We ran SevenNet-0+D3(BJ) (machine-learned potential) on F6 Hf1 Hg1 (R-3, No. 148) (remark: doubtful: it relaxed to a cell whose proportions differ from the given one's by over 8%) and found that its conventional cell volume (hexagonal axes) is 390.1 Å³ and its number of atoms in the cell is 24. When Ca2 P4 Pt1 (P21/c, No. 14) is calculated with DFT-r2SCAN, the conventional cell volume (14 atoms) is 285.3 Å³ and the volume per atom is 20.38 Å³. We ran SCAN+rVV10 on Bi1 F6 K3 (R3, No. 146) and found that its conventional cell volume (hexagonal axes) is 568.7 Å³ and its number of atoms in the cell is 30. We ran DFT-r2SCAN on Li3MgOsO5 (C2/c) and found that its conventional cell volume (40 atoms) is 356.4 Å³. We ran DFT-r2SCAN on As2 Bi3 Ga1 In4 (I-4m2, No. 119) and found that its conventional cell volume (20 atoms) is 658.4 Å³. When Hg8 Mg2 S9 Se1 (C2, No. 5) is calculated with r2SCAN+rVV10, the conventional cell volume is 911.2 Å³ and the number of formula units Z is 2. When S1 Sn1 Te7 Zr3 (P3m1, No. 156) is calculated with SCAN+rVV10, the conventional cell volume is 366.7 Å³ and the number of atoms in the cell is 12. When Ga2 Lu1 O6 Y1 (Imm2, No. 44) is calculated with MACE-MPA-0 (machine-learned potential), the conventional cell volume (Z = 2) is 226.2 Å³.